Ag2 S1 Te2 (C2/m, #12), under uniaxial strain of -1.5% in the [010] direction
functional: r2SCAN
longest distance from S to its first shell of neighbours: 2.688 Å
mean transverse strain: 0.576 %